Sr2Ca4Te5Se (C2/m) by r2SCAN -> unit cell volume 793.4 Å³, number of formula units Z 2
monoclinic Sb₂Sn₂Te₅ (Cm) by r2SCAN -> unit cell volume (18 atoms) 614.3 Å³
tetragonal silicon disulfide (SiS₂) (P4₂/nmc) by rVV10 -> unit cell volume 127.4 Å³, number of formula units Z 2
Pb2Cd2SnSe5 (R-3m) by HSE06 -> unit cell volume (hexagonal axes) 789.9 Å³, number of formula units Z 3
quadruple perovskite Cu₃Fe₄O₁₂Y (Im3̄) by r2SCAN+U -> unit cell volume 399.6 Å³, number of atoms in the cell 40
Hg2Cd4S3Se3 (P3m1) by MACE-MPA-0 (machine-learned potential) -> unit cell volume 342.2 Å³, number of formula units Z 1
PbSbO2I (Cmcm) by HSE06 -> unit cell volume (20 atoms) 443.5 Å³, volume per atom 22.18 Å³
w-boron nitride (P6₃mc) by r2SCAN -> unit cell volume (Z = 2) 23.60 Å³, volume per atom 5.900 Å³
monoclinic Ge₂Se₃Sn₂Te (Cm) by r2SCAN -> unit cell volume 431.7 Å³, number of formula units Z 2, volume per atom 26.98 Å³
orthorhombic Bi₃Na₃Zn₂ (Cmcm) by LDA -> unit cell volume 827.2 Å³, number of formula units Z 4, volume per atom 25.85 Å³
orthorhombic AlAs₂Ga₂InP₂ (Fmm2) by r2SCANh -> unit cell volume (32 atoms) 724.3 Å³
hexagonal MnNi (P6̄m2) by r2SCAN (remark: not the ground state; doubtful) -> unit cell volume (Z = 1) 20.73 Å³, volume per atom 10.36 Å³
cubic Al₈Co₃Fe₄Ni (Pm3̄m) by PBE -> unit cell volume 187.6 Å³, number of formula units Z 1
rhombohedral BaF₆Tl₂Zn (R3̄) by r2SCAN -> unit cell volume (hexagonal axes) 543.6 Å³, number of formula units Z 3
monoclinic HfS₈Sn₂Zr (Cm) by rVV10 -> unit cell volume 563.0 Å³, number of atoms in the cell 24
orthorhombic AlAsIn₂Sb₂ (Imm2) by PBEsol -> unit cell volume 364.3 Å³, number of formula units Z 2
tetragonal P₂PbSi (I4̄2d) by PET-OMat-S (machine-learned potential) -> unit cell volume 371.9 Å³, number of atoms in the cell 16, volume per atom 23.25 Å³
BaSrPt2Al3 (Cm) by r2SCAN -> unit cell volume 325.1 Å³, number of formula units Z 2
trigonal B₂Ga₄P₅Sb (P3m1) by PET-OMat-S (machine-learned potential) -> unit cell volume (12 atoms) 224.8 Å³
tetragonal GeN₄Si₂Sn (I4̄) by optB86b-vdW -> unit cell volume 203.7 Å³, number of formula units Z 2
TaMoN2 (P-6m2) by RPBE -> unit cell volume (Z = 1) 42.46 Å³, volume per atom 10.62 Å³
full-Heusler Ni₂SnYb by r2SCAN -> unit cell volume (16 atoms) 260.8 Å³
PtTe (Cmcm) by PET-OMAD-S (machine-learned potential) -> unit cell volume (Z = 4) 173.2 Å³
InHBrI (P3m1) by r2SCAN+D3(BJ) -> unit cell volume (Z = 4) 371.3 Å³
hexagonal Be₅MgN₄ (P6₃mc) by PBE -> unit cell volume (20 atoms) 147.2 Å³
NaZnAl2N3 (Pnc2) by r2SCAN -> unit cell volume 481.3 Å³, number of atoms in the cell 42
trigonal CGaMoRe (P3̄m1) by PBEsol -> unit cell volume 101.5 Å³, number of formula units Z 2
tetragonal Cu₃InMg₄ (P4/mmm) by r2SCAN -> unit cell volume (Z = 1) 135.0 Å³
trigonal AgCoNi (P3m1) by EAM (force field) -> unit cell volume 40.21 Å³, number of atoms in the cell 3
rhombohedral GaLi₂RhSc₄ (R3̄m) by PBEsol -> unit cell volume (hexagonal axes) 429.2 Å³, number of atoms in the cell 24
tetragonal CrNNb (P4/nmm) by PET-OMat-S (machine-learned potential) -> unit cell volume 68.11 Å³, number of formula units Z 2
TlLaO2 (R-3m) by r2SCANh -> unit cell volume (hexagonal axes, Z = 3) 231.0 Å³, volume per atom 19.25 Å³